DFT results

## Sn4Pd3La2Ge (P-4m2)
r2SCAN results
resistivity–mean free path product along the worst axis: 27.6 ×10⁻¹⁶ Ω m²

## ZnIrFe2 (P4/mmm)
r2SCAN results
resistivity–mean free path product along the worst axis: 14.0 ×10⁻¹⁶ Ω m²
spin polarization P of the electric current: 37 %

## ZnRh2Sc3 (P4/mmm)
r2SCAN results
resistivity–mean free path product along the worst axis: 15.0 ×10⁻¹⁶ Ω m²

## Ga5Zn4Ag2 (C2/m)
r2SCAN results
resistivity–mean free path product along the worst axis: 21.1 ×10⁻¹⁶ Ω m²

## SrCuAu2 (R-3m)
r2SCAN results
resistivity–mean free path product along the worst axis: 44.0 ×10⁻¹⁶ Ω m²

## NbGa (Cmcm)
r2SCAN results
resistivity–mean free path product along the worst axis: 32.0 ×10⁻¹⁶ Ω m²

## Pt2RhCa8 (Cm)
r2SCAN results
resistivity–mean free path product along the worst axis: 52.5 ×10⁻¹⁶ Ω m²

## CuSc6Se2 (P-62m)
r2SCAN results
resistivity–mean free path product along the worst axis: 55.1 ×10⁻¹⁶ Ω m²
spin polarization P of the electric current: 22 %